Computed values

trigonal K3UGe2O8 (space group P-3m1, #164) was studied in r2SCAN+U, where its electron density of states mass equals 6.3 m_e, its effective density of conduction states at 300 K equals 4e+20 per cm³, its distance to the next conduction band of its spin equals 0.10 eV, its hole mass equals 25 m_e, its hole density of states mass equals 25 m_e and its effective density of valence states at 300 K equals 3.2e+21 per cm³.